With HSE, we obtain for Ag<sub>2</sub>CuPSe<sub>4</sub> (I-4) a volume of the conventional unit cell of 377.9 Å³ and a number of atoms in the cell of 16.